- CrAsO4 (No. 63): r2SCAN+U bulk modulus 116 GPa
- CaMgAuAl intermetallic (No. 12): DFT (r2SCAN) unscreened plasma energy of free electrons 4.22 eV, least unscreened plasma energy over polarisations 3.65 eV, lowest plasmon 11.93 eV, plasmonic quality −ε1/ε2 at 633 nm 0.34, sunlight absorbed by an opaque piece 35 %, daylight through a 10 nm film 27 %
- Al8N2P4SbAs (Amm2): hybrid DFT (HSE06) density of states within about 0.4 eV of the Fermi level 0.026 states/eV per atom
- Ti3Fe2Al3 intermetallic (No. 189): DFT (r2SCAN) formation energy -0.29 eV/atom
- C6H12FeN8O8 (P-1): r2SCAN+rVV10 and r2SCAN strongest infrared line 2952 cm-1, strongest infrared line's intensity 5591 km/mol, total infrared intensity 23937 km/mol, highest polar longitudinal frequency 3645 cm-1
- rutile GeO2 (No. 136): derived from DFT (r2SCAN) band gap of the r2SCAN run from which G0W0 starts 2.59 eV
- nickel titanium vanadium sulfide NiTiVS4 (No. 8): r2SCAN shifted to the HSE06 gap calculated onset above band gap 0.33 eV, onset of direct absorption at 10 per μm 1.15 eV, direct absorption at 589 nm 35 per μm, efficiency of an ideal solar cell 0.5 μm thick by direct absorption 18.6 %
- strontium aluminum niobium oxide Sr2AlNbO6 (No. 225): PBE0 (remark: of the electrons alone, at long wavelengths) refractive index 2.00, birefringence 0.000